{"compound": "La3AlSe6", "space_group": "Cmc21", "method": "r2SCAN+rVV10", "electron effective mass m* [m_0]": 0.96}